Simulation summary

formula, symmetry, theory, result
CdMg2S3SeZn, Cm, r2SCAN, conventional cell volume 373.9 Å³; number of formula units Z 2; volume per atom 23.37 Å³
Zn2Ga, Cmcm, r2SCAN, volume of the unit cell 189.2 Å³; number of atoms in the cell 12
Mg3SSe2, Cc, MACE-MPA-0 (machine-learned potential), conventional cell volume (Z = 4) 620.7 Å³
Ga4S2Se3, C2/m, MACE-MPA-0 (machine-learned potential), unit cell volume (Z = 2) 388.2 Å³
SrCu2Sn2 intermetallic, C2/m, r2SCAN+rVV10, unit cell volume (Z = 2) 219.8 Å³
Co2PtNi2Al5, P4/mmm, MACE-MPA-0 (machine-learned potential), volume of the unit cell (10 atoms) 123.5 Å³
ruthenium gallium germanide Ru2GaGe, P21, r2SCAN, volume of the unit cell (8 atoms) 112.7 Å³
NiAuAgIn2, P3m1, r2SCAN, unit cell volume 95.00 Å³; number of formula units Z 1; volume per atom 19.00 Å³